First-principles data

With PBEsol, we obtain for Hf₅ZrN₆ (P4/mmm, No. 123) a volume of the unit cell (Z = 1) of 136.8 Å³.
With PBE+D3(BJ), we obtain for GaAl₂P₃ (P3m1, No. 156) a unit cell volume of 122.6 Å³, a number of formula units Z of 1 and a volume per atom of 20.43 Å³.
With LAK, we obtain for yttrium iron garnet (Y₃Fe₅O₁₂) a unit cell volume of 1944 Å³ and a number of atoms in the cell of 160.
With r²SCAN, we obtain for Ti₆Ni₇Ga₁₆N (Fm3̄m, No. 225) a cell volume (120 atoms) of 1613 Å³ and a volume per atom of 13.44 Å³.
With PBEsol, we obtain for Sr₂MnMoO₆ (Fm3̄m, No. 225) a cell volume of 458.0 Å³, a number of atoms in the cell of 40 and a volume per atom of 11.45 Å³.
With r²SCAN, we obtain for Ga5As3Sb2 (R3m) a unit cell volume (hexagonal axes) of 755.2 Å³ and a number of atoms in the cell of 30.
Calculations on Sc₂TeS₂ (Immm, No. 71) with HSE06+D3 yield a conventional cell volume (Z = 2) of 237.8 Å³.
Calculations on KCu3Se2 (P-3m1) with r²SCAN+rVV10 yield a volume of the conventional unit cell of 146.5 Å³ and a number of atoms in the cell of 6.
With CHGNet 0.3.0 (machine-learned potential), we obtain for rock-salt magnesium sulphide (Fm3̄m, No. 225) a conventional cell volume (Z = 4) of 142.8 Å³ and a volume per atom of 17.85 Å³.
Calculations on Bi₁₂Ta₃WO₂₈ (P1, No. 1) with r²SCAN yield a unit cell volume (Z = 1) of 658.7 Å³ and a volume per atom of 14.97 Å³.
With PBEsol, we obtain for LiAlTiSe4 (I-4) a cell volume (Z = 2) of 352.2 Å³.
With MS-B86bl, we obtain for In4TeN3 (Pm-3m) a unit-cell volume of 143.3 Å³ and a number of atoms in the cell of 8.
Calculations on Zr₂GeSiO₈ (C2/m, No. 12) with SevenNet-0+D3(BJ) (machine-learned potential) yield a unit cell volume (24 atoms) of 260.2 Å³ and a volume per atom of 10.84 Å³.
Calculations on LiBa₂Ir (R3m, No. 160) with r²SCAN+rVV10 yield a unit cell volume (hexagonal axes, Z = 3) of 415.4 Å³.
Calculations on BaPbZr2O6 (P4/mmm) with MACE-MPA-0 (machine-learned potential) yield a unit cell volume of 151.7 Å³ and a number of formula units Z of 1.
Calculations on Rb6Ba2CaI12 (R-3) with r²SCAN yield a unit cell volume (hexagonal axes) of 3027 Å³ and a number of formula units Z of 3.
Calculations on AgO₂ (Fd3̄m, No. 227) with WC yield a unit cell volume of 718.2 Å³ and a number of atoms in the cell of 48.
With PET-OMat-S (machine-learned potential), we obtain for CaCuFeGe₂ (I4̄m2, No. 119) (remark: not the ground state) a unit cell volume (10 atoms) of 175.3 Å³.
With r²SCAN+D3(BJ)-ATM, we obtain for AlBNP (P6̄m2, No. 187) a unit cell volume (Z = 1) of 59.67 Å³ and a volume per atom of 14.92 Å³.
With PBEsol, we obtain for Ta₂NbW₅ (Amm2, No. 38) a conventional cell volume (32 atoms) of 520.5 Å³.
With PBE, we obtain for Co₃NiSi₈ (Pmmm, No. 47) a cell volume V of 154.7 Å³, a number of formula units Z of 1 and a volume per atom of 12.89 Å³.
Calculations on Ca₅LaTl₆ (Cmmm, No. 65) with r²SCAN yield a unit cell volume (Z = 2) of 700.8 Å³ and a volume per atom of 29.20 Å³.
With MS2, we obtain for B2 caesium bromide a volume of the conventional unit cell (2 atoms) of 81.01 Å³ and a volume per atom of 40.51 Å³.
Calculations on ZrCo₇Ga₁₆ (I4/mmm, No. 139) with r²SCAN yield a unit cell volume of 759.4 Å³, a number of atoms in the cell of 48 and a volume per atom of 15.82 Å³.